| Compound | Symmetry | System | Functional | Result |
|---|---|---|---|---|
| RbPb2Br5 | I4/mcm | - | r2SCAN | cohesive energy (E_c) 2.96 eV per atom |
| Ge(SeO3)2 | Pa-3 | - | r2SCAN | static k value 7.7 |
| Li6MgPb2 | P-3m1 | - | r2SCAN | unscreened Drude plasma energy 3.15 eV; smallest eigenvalue of the unscreened plasma frequency tensor 2.66 eV; lowest volume plasmon energy E_p 11.45 eV; solar absorptance α_s (opaque) 46 %; visible light transmittance of a 10 nm film 18 %; hyperbolic bandwidth 0.14 eV |
| ZrSnO4 | C2/c | - | rigid-ion Morse (force field) | volume per atom 11.8 Å³/atom |
| GdRhTe | Pnma | - | r2SCAN+rVV10 | G 37 GPa; elastic modulus (E) 99 GPa |
| TiNb4S8 | R3m | - | r2SCAN | K_0 92 GPa |
| C10H10F2O4S2 | P-1 | - | r2SCAN+rVV10 | 45 component of the elastic stiffness tensor in Voigt notation -1.0 GPa; 46 component of the elastic stiffness tensor in Voigt notation -0.9 GPa; 56 component of the elastic stiffness tensor in Voigt notation -0.2 GPa |
| Fe2P2O7 | P-1 | - | r2SCAN+U | 11 component of the elastic stiffness tensor in Voigt notation 164 GPa; 12 component of the elastic stiffness tensor in Voigt notation 123 GPa; 13 component of the elastic stiffness tensor in Voigt notation 67.7 GPa; 22 component of the elastic stiffness tensor in Voigt notation 232 GPa; 23 component of the elastic stiffness tensor in Voigt notation 107 GPa; 33 component of the elastic stiffness tensor in Voigt notation 148 GPa |
| Ba3FeSn2O9 | P-3m1 | - | HSE06 | computed energy gap for one spin direction 3.44 eV |
| Co3Zn4 | I4/mmm | - | r2SCAN + SOC | net spin magnetization 0.67 T |
| TiMo7 | P4/mmm | - | r2SCAN | K_0 252 GPa |
| (010) HfAs surface | Cmcm | film 9.7 angstroms in thickness | PET-MAD-S 1.6 (machine-learned potential) | γ_surf 1.15 J m⁻² |